Q: What does r2SCAN give for LaMg6Ag [R-3m]?
A: The PDOS(E<sub>F</sub>) of lanthanum 5d orbitals per eV per atom of La is 1.75, the PDOS(E<sub>F</sub>) of lanthanum 4f orbitals per eV per atom of La is 0.069 and the PDOS(E<sub>F</sub>) of silver 4d orbitals per eV per atom of Ag is 0.022.

Q: What does r2SCAN give for LiCe<sub>2</sub>In<sub>3</sub> [P6<sub>3</sub>/mmc, #194]?
A: The PDOS(E<sub>F</sub>) of cerium 5d orbitals per eV per atom of Ce is 0.73, the PDOS(E<sub>F</sub>) of cerium 4f orbitals per eV per atom of Ce is 0.51, the PDOS(E<sub>F</sub>) of indium 5s orbitals per eV per atom of In is 0.032 and the PDOS(E<sub>F</sub>) of indium 5p orbitals per eV per atom of In is 0.34.

Task: estimate the r2SCAN result for CaNiPuS<sub>3</sub> [Cmcm, #63].
Answer: PDOS(E<sub>F</sub>) of calcium 3d orbitals per eV per atom of Ca 0.049, PDOS(E<sub>F</sub>) of nickel 3d orbitals per eV per atom of Ni 0.92, PDOS(E<sub>F</sub>) of plutonium 6d orbitals per eV per atom of Pu 0.084, PDOS(E<sub>F</sub>) of plutonium 5f orbitals per eV per atom of Pu 2.06 and PDOS(E<sub>F</sub>) of sulfur 3p orbitals per eV per atom of S 0.087

Task: estimate the r2SCAN result for Sr<sub>4</sub>In<sub>5</sub>Ge<sub>2</sub> [P2/m, #10].
Answer: PDOS(E<sub>F</sub>) of strontium 4d orbitals per eV per atom of Sr 0.46, PDOS(E<sub>F</sub>) of indium 5s orbitals per eV per atom of In 0.072, PDOS(E<sub>F</sub>) of indium 5p orbitals per eV per atom of In 0.42, PDOS(E<sub>F</sub>) of germanium 4s orbitals per eV per atom of Ge 0.039 and PDOS(E<sub>F</sub>) of germanium 4p orbitals per eV per atom of Ge 0.21

Task: estimate the r2SCAN result for La<sub>3</sub>YGe<sub>2</sub> [Immm, #71].
Answer: PDOS(E<sub>F</sub>) of lanthanum 5d orbitals per eV per atom of La 0.72, PDOS(E<sub>F</sub>) of lanthanum 4f orbitals per eV per atom of La 0.082, PDOS(E<sub>F</sub>) of yttrium 4d orbitals per eV per atom of Y 1.04, PDOS(E<sub>F</sub>) of germanium 4s orbitals per eV per atom of Ge 0.010 and PDOS(E<sub>F</sub>) of germanium 4p orbitals per eV per atom of Ge 0.17

Q: What does r2SCAN give for Mg3IrCu2In3 [P-62m]?
A: The PDOS(E<sub>F</sub>) of iridium 5d orbitals per eV per atom of Ir is 0.44, the PDOS(E<sub>F</sub>) of copper 3d orbitals per eV per atom of Cu is 0.082, the PDOS(E<sub>F</sub>) of indium 5s orbitals per eV per atom of In is 0.11 and the PDOS(E<sub>F</sub>) of indium 5p orbitals per eV per atom of In is 0.40.

Task: estimate the r2SCAN result for MgPt<sub>2</sub>Ge [Cmcm, #63].
Answer: PDOS(E<sub>F</sub>) of platinum 5d orbitals per eV per atom of Pt 0.16, PDOS(E<sub>F</sub>) of germanium 4s orbitals per eV per atom of Ge 0.057 and PDOS(E<sub>F</sub>) of germanium 4p orbitals per eV per atom of Ge 0.27

Q: What does r2SCAN give for VCrRuAl [F-43m, #216]?
A: The PDOS(E<sub>F</sub>) of vanadium 3d orbitals per eV per atom of V is 0.66, the PDOS(E<sub>F</sub>) of chromium 3d orbitals per eV per atom of Cr is 0.75, the PDOS(E<sub>F</sub>) of ruthenium 4d orbitals per eV per atom of Ru is 0.46 and the PDOS(E<sub>F</sub>) of aluminum 3p orbitals per eV per atom of Al is 0.10.

Task: estimate the r2SCAN result for Ti<sub>6</sub>VNi<sub>5</sub> [P2/m, #10].
Answer: PDOS(E<sub>F</sub>) of titanium 3d orbitals per eV per atom of Ti 0.89, PDOS(E<sub>F</sub>) of vanadium 3d orbitals per eV per atom of V 0.72 and PDOS(E<sub>F</sub>) of nickel 3d orbitals per eV per atom of Ni 0.45

Q: What does r2SCAN give for BaIn<sub>2</sub>Sn<sub>6</sub> [Immm, #71]?
A: The PDOS(E<sub>F</sub>) of barium 5d orbitals per eV per atom of Ba is 0.41, the PDOS(E<sub>F</sub>) of indium 5s orbitals per eV per atom of In is 0.15, the PDOS(E<sub>F</sub>) of indium 5p orbitals per eV per atom of In is 0.23, the PDOS(E<sub>F</sub>) of tin 5s orbitals per eV per atom of Sn is 0.096 and the PDOS(E<sub>F</sub>) of tin 5p orbitals per eV per atom of Sn is 0.33.

Q: What does r2SCAN give for GdYPt<sub>4</sub>Sn<sub>2</sub> [P-6m2, #187]?
A: The PDOS(E<sub>F</sub>) of gadolinium 5d orbitals per eV per atom of Gd is 0.48, the PDOS(E<sub>F</sub>) of gadolinium 4f orbitals per eV per atom of Gd is 0.025, the PDOS(E<sub>F</sub>) of yttrium 4d orbitals per eV per atom of Y is 0.47, the PDOS(E<sub>F</sub>) of platinum 5d orbitals per eV per atom of Pt is 0.19, the PDOS(E<sub>F</sub>) of tin 5s orbitals per eV per atom of Sn is 0.033 and the PDOS(E<sub>F</sub>) of tin 5p orbitals per eV per atom of Sn is 0.53.

Q: What does r2SCAN give for BaNi<sub>2</sub>P<sub>4</sub> [Fddd, #70]?
A: The PDOS(E<sub>F</sub>) of barium 5d orbitals per eV per atom of Ba is 0.15, the PDOS(E<sub>F</sub>) of nickel 3d orbitals per eV per atom of Ni is 0.57 and the PDOS(E<sub>F</sub>) of phosphorus 3p orbitals per eV per atom of P is 0.25.

Q: What does r2SCAN+rVV10 give for FeOTe [Pmma, #51]?
A: The PDOS(E<sub>F</sub>) of iron 3d orbitals per eV per atom of Fe is 1.35, the PDOS(E<sub>F</sub>) of oxygen 2p orbitals per eV per atom of O is 0.094, the PDOS(E<sub>F</sub>) of tellurium 5s orbitals per eV per atom of Te is 0.023 and the PDOS(E<sub>F</sub>) of tellurium 5p orbitals per eV per atom of Te is 0.23.

Task: estimate the r2SCAN result for VW<sub>4</sub>Mo<sub>4</sub> [Fmmm, #69].
Answer: PDOS(E<sub>F</sub>) of vanadium 3d orbitals per eV per atom of V 0.50, PDOS(E<sub>F</sub>) of tungsten 5d orbitals per eV per atom of W 0.29 and PDOS(E<sub>F</sub>) of molybdenum 4d orbitals per eV per atom of Mo 0.34

Q: What does r2SCAN give for La<sub>3</sub>RhGa<sub>3</sub>Sn<sub>2</sub> [P-62m, #189]?
A: The PDOS(E<sub>F</sub>) of tin 5p orbitals per eV per atom of Sn is 0.14.

Task: estimate the r2SCAN result for Zr9Mo4P [P63/mmc].
Answer: PDOS(E<sub>F</sub>) of zirconium 4d orbitals per eV per atom of Zr 0.70, PDOS(E<sub>F</sub>) of molybdenum 4d orbitals per eV per atom of Mo 0.59 and PDOS(E<sub>F</sub>) of phosphorus 3p orbitals per eV per atom of P 0.098

Q: What does r2SCAN give for CaInGa<sub>6</sub> [Pmm2, #25]?
A: The PDOS(E<sub>F</sub>) of calcium 3d orbitals per eV per atom of Ca is 0.29, the PDOS(E<sub>F</sub>) of indium 5s orbitals per eV per atom of In is 0.11, the PDOS(E<sub>F</sub>) of indium 5p orbitals per eV per atom of In is 0.23, the PDOS(E<sub>F</sub>) of gallium 4s orbitals per eV per atom of Ga is 0.057 and the PDOS(E<sub>F</sub>) of gallium 4p orbitals per eV per atom of Ga is 0.21.

Q: What does r2SCAN give for Y<sub>6</sub>Zn<sub>23</sub>P [Fm-3m, #225]?
A: The PDOS(E<sub>F</sub>) of yttrium 4d orbitals per eV per atom of Y is 0.74, the PDOS(E<sub>F</sub>) of zinc 3d orbitals per eV per atom of Zn is 0.008 and the PDOS(E<sub>F</sub>) of phosphorus 3p orbitals per eV per atom of P is 0.055.

Task: estimate the r2SCAN result for Co<sub>3</sub>RhAs<sub>4</sub> [Pm, #6].
Answer: PDOS(E<sub>F</sub>) of cobalt 3d orbitals per eV per atom of Co 0.43, PDOS(E<sub>F</sub>) of rhodium 4d orbitals per eV per atom of Rh 0.28, PDOS(E<sub>F</sub>) of arsenic 4s orbitals per eV per atom of As 0.035 and PDOS(E<sub>F</sub>) of arsenic 4p orbitals per eV per atom of As 0.16

Q: What does r2SCAN give for LaAl [Pbcm, #57]?
A: The PDOS(E<sub>F</sub>) of lanthanum 5d orbitals per eV per atom of La is 0.37, the PDOS(E<sub>F</sub>) of lanthanum 4f orbitals per eV per atom of La is 0.045 and the PDOS(E<sub>F</sub>) of aluminum 3p orbitals per eV per atom of Al is 0.13.

Q: What does r2SCAN give for Li<sub>3</sub>Ce<sub>2</sub>MnS<sub>6</sub> [C2/m, #12]?
A: The PDOS(E<sub>F</sub>) of cerium 5d orbitals per eV per atom of Ce is 0.008, the PDOS(E<sub>F</sub>) of cerium 4f orbitals per eV per atom of Ce is 4.94, the PDOS(E<sub>F</sub>) of manganese 3d orbitals per eV per atom of Mn is 0.010 and the PDOS(E<sub>F</sub>) of sulfur 3p orbitals per eV per atom of S is 0.008.

Q: What does r2SCAN give for SrBe<sub>13</sub> [Fm-3c, #226]?
A: The PDOS(E<sub>F</sub>) of strontium 4d orbitals per eV per atom of Sr is 0.24.

Q: What does r2SCAN give for PdAu6Sn [Amm2]?
A: The PDOS(E<sub>F</sub>) of palladium 4d orbitals per eV per atom of Pd is 0.36, the PDOS(E<sub>F</sub>) of gold 5d orbitals per eV per atom of Au is 0.10, the PDOS(E<sub>F</sub>) of tin 5s orbitals per eV per atom of Sn is 0.16 and the PDOS(E<sub>F</sub>) of tin 5p orbitals per eV per atom of Sn is 0.45.

Task: estimate the r2SCAN result for Ca<sub>2</sub>Au<sub>3</sub>InGe<sub>4</sub> [P-4m2, #115].
Answer: PDOS(E<sub>F</sub>) of calcium 3d orbitals per eV per atom of Ca 0.14, PDOS(E<sub>F</sub>) of gold 5d orbitals per eV per atom of Au 0.094, PDOS(E<sub>F</sub>) of indium 5s orbitals per eV per atom of In 0.029, PDOS(E<sub>F</sub>) of indium 5p orbitals per eV per atom of In 0.063, PDOS(E<sub>F</sub>) of germanium 4s orbitals per eV per atom of Ge 0.052 and PDOS(E<sub>F</sub>) of germanium 4p orbitals per eV per atom of Ge 0.31